- orthorhombic Hg3Te4Zn in Amm2, #38: Stillinger-Weber (force field) conventional cell volume 516.6 Å³, number of formula units Z 2
- rhombohedral CdSeTeZn in R3m, #160: Stillinger-Weber (force field) conventional cell volume (hexagonal axes) 336.9 Å³, number of atoms in the cell 12, volume per atom 28.07 Å³